Simulation summary

Pbcn Mo2C(111) on Cmc21 Si2N2O(110), fit 2 was studied in r²SCAN+rVV10 with HSE06 band edges (remark: this method failed a lab check: a barrier's change between two metals on one substrate), where its n-type SBH equals 3.67 eV and its p-type SBH equals 2.98 eV.
a Co2MnAl(110)/AlInAs2(100) [zincblende (110)] Schottky contact was studied in r²SCAN+rVV10 with HSE06 band edges (remark: this method failed a lab check: a barrier's change between two metals on one substrate), where its n-type SBH equals 0.44 eV and its p-type SBH equals 0.96 eV.
a Ti2AlC(0001)/K2PtS2(011) Schottky contact was studied in r²SCAN+rVV10 with HSE06 band edges (remark: this method failed a lab check: a barrier's change between two metals on one substrate), where its n-type SBH equals 0.31 eV and its p-type SBH equals 2.09 eV.
Within r²SCAN with HSE06 band edges, AlAs(110) with a Nb3Pt overlayer (remark: this method failed its lab check) is found to have an n-type SBH of 0.57 eV and a p-type SBH of 1.42 eV.
CuPd(110) on top of anatase-structured TiO2(001) was studied in r²SCAN+rVV10 with HSE06 band edges, where its n-type SBH equals 0.41 eV.
Within r²SCAN with HSE06 band edges, AlN(0001) with a Hf3Rh5 overlayer (remark: this method failed its lab check) is found to have an n-type SBH of 2.81 eV and a p-type SBH of 2.80 eV.
a hexagonal La(0001)/BAs(111)A Schottky contact, lattice match 3 was studied in r²SCAN+rVV10 with HSE06 band edges (remark: this method failed a lab check: a barrier's change between two metals on one substrate), where its n-type SBH equals 0.977 eV and its p-type SBH equals 0.778 eV.
Within r²SCAN with HSE06 band edges, ZnO(10-10) with a BaGe overlayer (remark: this method failed its lab check) is found to have an n-type SBH of -0.43 eV and a p-type SBH of 2.93 eV.
a film of a-NbO1.82N0.45 on 4H-SiC was studied in r²SCAN with hybrid band edges (remark: a learned potential made the glass; this method failed a lab check: barrier for electrons), where its conduction band discontinuity (NbO1.82N0.45 relative to 4H-SiC) equals -0.713 eV.
Si(100) with a GdSi2 overlayer, with Bi segregation was studied in r²SCAN with HSE06 band edges (remark: this method failed its lab check; 4f levels left out), where its n-type SBH equals 0.43 eV and its p-type SBH equals 0.69 eV.
Within r²SCAN+rVV10 with HSE06 band edges, an Ag(100)/Ba3P14(010) Schottky contact, lattice match 3 (remark: this method failed a lab check: a barrier's change between two metals on one substrate) is found to have an n-type SBH of 0.573 eV and a p-type SBH of 1.86 eV.
Within r²SCAN with hybrid band edges, a film of a-Ta0.9Al0.1O1.75N0.44 on Si (remark: a learned potential made the glass; this method failed its lab check) is found to have a conduction band discontinuity (Ta0.9Al0.1O1.75N0.44 relative to Si) of 0.437 eV and a valence band discontinuity (barrier for holes) of 2.794 eV.